Computed values

[GGA-PBE] Sn3SiO8 (No. 12): unit-cell volume = 272.2 Å³, number of formula units Z = 2
[PET-OMat-S (machine-learned potential)] Rb4PCl (No. 187): unit cell volume (Z = 1) = 232.6 Å³
[HSE] clinopyroxene CaZnGe2O6 (No. 15): unit cell volume (40 atoms) = 483.6 Å³
[rev-vdW-DF2] WPtS2Se2 (No. 156): cell volume V (6 atoms) = 121.4 Å³
[r²SCAN] B8 magnesium telluride: unit cell volume = 105.2 Å³, number of formula units Z = 2
[PBE0] InAl5As4P2 (No. 156): unit-cell volume = 274.0 Å³, number of formula units Z = 1
[HSE06+D3(BJ)] AgGaP2Se2S4 (No. 1): unit cell volume = 205.7 Å³, number of atoms in the cell = 10
[r2SCAN+SOC] V2MoSi (Ama2): unit cell volume (Z = 4) = 213.6 Å³